Calculated properties

orthorhombic Bi2Sr3O (Pbam) | r2SCAN+rVV10 | orbital-resolved DOS at EF for Sr 4d (eV⁻¹ per Sr atom): 0.031 | orbital-resolved DOS at EF for Bi 6s (eV⁻¹ per Bi atom): 0.010 | orbital-resolved DOS at EF for Bi 6p (eV⁻¹ per Bi atom): 0.072 | orbital-resolved DOS at EF for O 2p (eV⁻¹ per O atom): 0.005
NaAuO2 (Cmcm), electrons | HSE06 + SOC | 600 K Seebeck coefficient when doped to 1e+18 carriers per cubic centimeter: -649 uV/K | 600 K Seebeck coefficient when doped to 1e+19 carriers per cubic centimeter: -451 uV/K | 600 K Seebeck coefficient when doped to 1e+20 carriers per cubic centimeter: -258 uV/K | 600 K Seebeck coefficient when doped to 1e+21 carriers per cubic centimeter: -100 uV/K
Mg2CoH5 (P4/nmm) | r²SCAN | V/N: 8.0 Å^3/atom
SrFeSbO5 (C2/c) | r2SCAN+U | ΔE to next VB (same spin): 0.07 eV
Hf4Fe2Al5 (P2/m) | r²SCAN | size of the spin moment per iron atom with spin-orbit interaction included: 1.38 μB | net spin magnetisation including spin-orbit coupling: 1.62 μB per formula unit
cubic Rh3HfB (Pm-3m) | r²SCAN | main component Vzz of the EFG tensor at Hf: 0.00 ×10²¹ V/m² | main component Vzz of the EFG tensor at Rh: -3.39 ×10²¹ V/m² | asymmetry parameter η of the Rh EFG tensor: 0.00 | main component Vzz of the EFG tensor at B: 0.00 ×10²¹ V/m²
hexagonal Pb2AlHf4N2 (P63/mmc) | r2SCAN+rVV10 | density: 11.81 g/cm3 | energy relative to the most stable decomposition products: 76 meV atom⁻¹ | atomization energy per atom: 6.12 eV atom⁻¹ | DOS at EF: 0.31 per eV per atom
triclinic ordered Au5Sn0.5Ge0.5 (P-1) | PET-OMAD-S (machine-learned potential) | polycrystalline shear wave velocity: 0.694 km/s | elastic Debye temperature θD: 90.86 K